[PBEsol+DMFT] LuCuCoAs2 in F222: electronic specific heat coefficient = 6.705 mJ/(mol K²)
[PBEsol+DMFT] HfNb2MoC4 in C2/m: electronic specific heat coefficient = 8.512 mJ/(mol K²)
[PBEsol+DMFT] Ti3RuCN3 in Pmm2: electronic specific heat coefficient = 5.552 mJ/(mol K²)
[PBEsol+DMFT] Ta2VSnSe8 in P3m1: electronic specific heat coefficient = 25.27 mJ/(mol K²)
[PBEsol+DMFT] Ti2GaGe3 in Amm2: electronic specific heat coefficient = 5.040 mJ/(mol K²)
[PBEsol+DMFT] FePd3B4 in Pmm2: electronic specific heat coefficient = 18.784 mJ/(mol K²)
[PBEsol+DMFT] V2Sn in I4/mmm: electronic specific heat coefficient = 7.035 mJ/(mol K²)
[PBEsol+DMFT] FeGa2Al6 in P-62m: electronic specific heat coefficient = 14.283 mJ/(mol K²)
[PBEsol+DMFT] V2Se in P4/nmm: electronic specific heat coefficient = 7.650 mJ/(mol K²)
[PBEsol+DMFT] CoIrAg in I4mm: electronic specific heat coefficient = 23.361 mJ/(mol K²)
[PBEsol+DMFT] NiAlP, (110) thin film, roughly 12 angstroms thick, using the ordered phase's crystallographic axes, outermost aluminum atoms replaced by gallium: electronic specific heat coefficient = 2.034 mJ/(mol K²)
[PBEsol+DMFT] TiRh6Al5 in Cmmm: electronic specific heat coefficient = 11.64 mJ/(mol K²)
[PBEsol+DMFT] NbMo in Cmmm: electronic specific heat coefficient = 3.134 mJ/(mol K²); vs lab value: Nb0.5Mo0.5 (alloy, bcc, Im-3m): Sommerfeld coefficient = 2.01 mJ/(mol K²)
[PBEsol+DMFT] ZrNbCO in P4/mmm, using the ZrNbCN cell parameters: electronic specific heat coefficient = 3.856 mJ/(mol K²)
[PBEsol+DMFT] Ti2W7 in P-3m1, using the Hf2W7 cell parameters: electronic specific heat coefficient = 19.017 mJ/(mol K²)
[PBEsol+DMFT] LiRh2In in Fm-3m: electronic specific heat coefficient = 5.776 mJ/(mol K²)
[PBEsol+DMFT] Nb2PtLi3 in Pmm2: electronic specific heat coefficient = 10.200 mJ/(mol K²)
[PBEsol+DMFT] LaMn2AlGaGe in P4mm: electronic specific heat coefficient = 47.658 mJ/(mol K²)
[PBEsol+DMFT] TaRhRu in P63/mmc: electronic specific heat coefficient = 3.732 mJ/(mol K²)
[PBEsol+DMFT] WMoAuAl5 in Pmm2: electronic specific heat coefficient = 2.200 mJ/(mol K²)
[PBEsol+DMFT] CuAuO2 in P6_3/mmc, (10-10)-oriented surface, 10.3-Å-thick slab: electronic specific heat coefficient = 8.212 mJ/(mol K²)
[PBEsol+DMFT] RuNi2Pt2Pd in P4/mmm, -2% biaxial strain in the (001) plane: electronic specific heat coefficient = 32.610 mJ/(mol K²)
[PBEsol+DMFT] ScPd2In2 in P-3m1, (0001)-oriented surface, 16.4-Å-thick slab: electronic specific heat coefficient = 5.510 mJ/(mol K²)
[PBEsol+DMFT] Ag4Co3IrTe8 in R-3m, -3% biaxial strain in the (0001) plane, other dimensions held: electronic specific heat coefficient = 20.29 mJ/(mol K²)
[PBEsol+DMFT] Co3PtAl4 in Im-3m: electronic specific heat coefficient = 36.040 mJ/(mol K²)
[PBEsol+DMFT] PdNi4, (100) thin film, ~7 Å slab cut parallel to {211} of the cubic parent structure, with Pt occupying the outermost Ni sites: electronic specific heat coefficient = 84.85 mJ/(mol K²)
[PBEsol+DMFT] CoNiRu6 in Cmmm, using the CoNiCu6 cell parameters: electronic specific heat coefficient = 52.880 mJ/(mol K²)
[PBEsol+DMFT] Heusler NbCo2Al, at p = 8 GPa: electronic specific heat coefficient = 24.332 mJ/(mol K²)
[PBEsol+DMFT] Nb2Ti3N5 in P-6m2: electronic specific heat coefficient = 24.40 mJ/(mol K²)
[PBEsol+DMFT] Ca2MoRuO6 in C2/m: electronic specific heat coefficient = 23.53 mJ/(mol K²)
[PBEsol+DMFT] MgHfPtPd in F-43m: electronic specific heat coefficient = 5.128 mJ/(mol K²)
[PBEsol+DMFT] Co2AuSn in P4/mmm, biaxially strained by +2% in the (100) plane: electronic specific heat coefficient = 41.08 mJ/(mol K²)